1. Br2 Ge2 O1 in C2/m: r²SCAN+rVV10 shifted to the HSE06 gap onset of direct absorption at 1 per μm 3.48 eV, calculated onset above band gap 0.09 eV, onset of direct absorption at 10 per μm 3.57 eV, direct absorption at 589 nm 0.00 per μm, efficiency of an ideal solar cell 0.5 μm thick by direct absorption 1.4 %
2. C4H9NO2S in P-1: r²SCAN+rVV10 shifted to the HSE06 gap onset of direct absorption at 1 per μm 5.83 eV, calculated onset above band gap 0.19 eV, onset of direct absorption at 10 per μm 7.20 eV, direct absorption at 589 nm 0.00 per μm, efficiency of an ideal solar cell 0.5 μm thick by direct absorption 0.0 %
3. CuVF6 in I4/mmm: r²SCAN shifted to the HSE06 gap onset of direct absorption at 1 per μm 3.64 eV, calculated onset above band gap 0.18 eV, onset of direct absorption at 10 per μm 5.84 eV, direct absorption at 589 nm 0.00 per μm, efficiency of an ideal solar cell 0.5 μm thick by direct absorption 0.7 %
4. Mo1 Na2 O6 Sr2 in C2/m: r²SCAN shifted to the HSE06 gap onset of direct absorption at 1 per μm 4.24 eV, calculated onset above band gap 0.22 eV, onset of direct absorption at 10 per μm 4.53 eV, direct absorption at 589 nm 0.00 per μm, efficiency of an ideal solar cell 0.5 μm thick by direct absorption 0.0 %
5. Na3Ce2ScSe6 in C2/m: r²SCAN+rVV10 shifted to the HSE06 gap onset of direct absorption at 1 per μm 3.03 eV, calculated onset above band gap 0.33 eV, onset of direct absorption at 10 per μm 5.01 eV, direct absorption at 589 nm 0.00 per μm, efficiency of an ideal solar cell 0.5 μm thick by direct absorption 3.2 %
6. O8 S1 Sb2 Te1 in P-1: r²SCAN shifted to the HSE06 gap onset of direct absorption at 1 per μm 4.88 eV, calculated onset above band gap 0.22 eV, onset of direct absorption at 10 per μm 4.98 eV, direct absorption at 589 nm 0.00 per μm, efficiency of an ideal solar cell 0.5 μm thick by direct absorption 0.0 %
7. CdNp4O12 in P-1: r²SCAN shifted to the HSE06 gap onset of direct absorption at 1 per μm 2.93 eV, calculated onset above band gap 0.02 eV, onset of direct absorption at 10 per μm 3.10 eV, direct absorption at 589 nm 0.00 per μm, efficiency of an ideal solar cell 0.5 μm thick by direct absorption 5.3 %
8. ZrTiO4 (zirconium titanate) in P1: r²SCAN shifted to the HSE06 gap onset of direct absorption at 1 per μm 4.58 eV, calculated onset above band gap 0.17 eV, onset of direct absorption at 10 per μm 4.88 eV, direct absorption at 589 nm 0.00 per μm, efficiency of an ideal solar cell 0.5 μm thick by direct absorption 0.0 %
9. Cd2 O6 Sn1 Zr1 in R3: r²SCAN shifted to the HSE06 gap onset of direct absorption at 1 per μm 4.31 eV, calculated onset above band gap 0.61 eV, onset of direct absorption at 10 per μm 4.87 eV, direct absorption at 589 nm 0.00 per μm, efficiency of an ideal solar cell 0.5 μm thick by direct absorption 0.1 %
10. La2AcO4Br in P4/mmm: r²SCAN shifted to the HSE06 gap onset of direct absorption at 1 per μm 4.16 eV, calculated onset above band gap 0.40 eV, onset of direct absorption at 10 per μm 5.55 eV, direct absorption at 589 nm 0.00 per μm, efficiency of an ideal solar cell 0.5 μm thick by direct absorption 0.0 %
11. C16H26O2S2 in P-1: r²SCAN+rVV10 shifted to the HSE06 gap onset of direct absorption at 1 per μm 4.66 eV, calculated onset above band gap 0.02 eV, onset of direct absorption at 10 per μm 4.85 eV, direct absorption at 589 nm 0.00 per μm, efficiency of an ideal solar cell 0.5 μm thick by direct absorption 0.0 %
12. CmSCl in P21/c: r²SCAN+rVV10 shifted to the HSE06 gap onset of direct absorption at 1 per μm 3.86 eV, calculated onset above band gap 0.17 eV, onset of direct absorption at 10 per μm 3.96 eV, direct absorption at 589 nm 0.00 per μm, efficiency of an ideal solar cell 0.5 μm thick by direct absorption 0.2 %